Calculated properties

## Nb4N5/AlP(001) Schottky contact
r²SCAN with HSE06 band edges results
remark: this method failed its lab check
electron injection barrier: 0.78 eV
hole injection barrier: 1.48 eV

## TaMoW3 (I4mm)
r²SCAN results
resistivity ρ at 300 K: 4.4 μΩ cm

## Rh3Pt (P63/mmc), neutral Pt vacancy defect (VPt), Pt-rich environment, 24 atoms per supercell
SevenNet-l3i5 (machine-learned potential) results
formation enthalpy: 1.11 eV

## Ru2Pt (P-3m1), at 20 GPa
DFT-LDA results
DOS within ~0.2 eV of E_F: 1.372 states/eV per atom
electron spin polarization in an energy window around E_F: -0.99 %
largest on-site spin moment: 0.984 Bohr magnetons